Simulation summary

formula & space group & case & theory & remark & result & observed \\
\hline
InCa3N3 & Cmcm, No. 63 & - & r2SCAN shifted to the HSE06 gap & - & refractive index at 589 nm for light polarized along a 3.81; index of refraction along b at a wavelength of 589 nm 2.50; refractive index n_c at 589 nm 2.47 & - \\
NbHfMg2N4 & P2/m, No. 10 & - & r2SCAN meta-GGA & - & DOS(E_F) 0.22 per eV per atom & - \\
Pb2PdCl6 & P21/c & - & r2SCAN with spin–orbit coupling & The undoped crystal's own electrons and holes change the coefficient by 10 μV/K or more up to 10¹⁸ per cm³ at 900 K, and the second set's often at heavier doping and lower temperature too. Those values hang on the gap, and on giving electrons and holes the same relaxation time. r2SCAN usually makes a gap too narrow. HSE06 gives these bands a gap of 2.83 eV & intrinsic thermopower along the most conductive direction at 900 K 331 μV K⁻¹; S (undoped, second-best conducting axis, 900 K) 232 μV K⁻¹ & - \\
Fd-3m ZrMo2(100) on Cmcm InPO4(011) & - & - & r2SCAN+rVV10 & - & shortest nearest-neighbor distance across the interface 2.05 Å; interface dipole Δ -1.86 eV & - \\
reidite (zirconium orthosilicate) & - & - & r2SCAN meta-GGA & - & upper limit of the phonon spectrum 1022 cm^-1; zone-center wavenumber ν_LO of the highest longitudinal mode 1022 cm^-1; average phonon wavenumber 479 cm^-1; equivalent Debye temperature for the first phonon frequency moment 919 K; widest phononic band gap 108 cm^-1; zero-point energy 89.1 meV/atom & ZrSiO4 (zircon, I41/amd): Debye temperature 725 K (derived from elastic constants) \\
2H-WSe2 & P63/mmc & Si on Se's site & HSE06 hybrid DFT & - & zero-phonon line energy E_ZPL for capture of an electron by the defect with charge 0 0.85 eV; E_rel (e⁻ capture at q = 0) 0.48 eV; mean phonon energy E_ph for capture of an electron by the 0 charge state 35 meV; lower-bound estimate of the Huang–Rhys parameter S for electron trapping in charge state 0 13.7; classical ΔE_b for nonradiative electron capture at charge 0 0.07 eV & - \\
chalcopyrite AGS & - & S vacancy defect (VS) & DD-RSH-CAM & - & transition level ε(0/2+) measured from the VBM 1.19 eV; transition level ε(0/2+) measured down from the CBM 1.60 eV; transition level ε(-/0) measured from the VBM 2.25 eV; transition level ε(-/0) measured down from the CBM 0.54 eV; transition level ε(2-/-) measured from the VBM 2.71 eV; transition level ε(2-/-) measured down from the CBM 0.09 eV & - \\
Np2PdKS4 & Cmcm, No. 63 & - & r2SCAN meta-GGA & - & net magnetic moment μ 0.9 μB per atom & - \\
Pd6Sc2B & Fm-3m, No. 225 & - & r2SCAN meta-GGA & elastically unstable & elastic constant C11 218 GPa; elastic constant C12 137 GPa; elastic constant C44 -14.4 GPa & - \\
SrCa3Ge2 & Pmc21 & Li on Sr's site, in the growth that favours it most & r2SCAN with HSE06 band edges & - & E_form at the VBM (q = 0) 0.95 eV; E_form at the VBM (q = -1) 0.96 eV & - \\
SnZrN2 & R3m, No. 160 & - & r2SCANh & - & net magnetic moment μ 0.0 μB per atom & - \\
ordered Sn0.5Ge0.5AsSe & Pnna, No. 52 & - & r2SCAN+D3(BJ) & - & V/N 28 A^3/atom & - \\
PdCeCl6 & P-1, No. 2 & - & r2SCAN+rVV10 & - & convex hull distance ΔE_hull 91 meV/atom; cohesive energy 3.70 eV atom⁻¹; volumetric mass density 3.67 g/cm3 & - \\
C2/m NbAs2(20-1) on I41/a HfGeO4(001) & - & - & r2SCAN+rVV10 & this method failed a lab check: work of separation & work of separation per unit area 0.768 J m-2 & - \\
AlZn2AgS4 & I-42m, No. 121 & - & r2SCAN meta-GGA & - & largest linear electro-optic coefficient 2.00 pm/V; maximum electro-optic figure of merit n³r 25.2 pm/V; max. EO figure of merit n³r/ε_r (ε_r parallel to the field) 3.04 pm/V & - \\
LuKO2 & P6_3/mmc, No. 194 & - & DFT (PBEsol) & - & compression modulus 93 GPa & - \\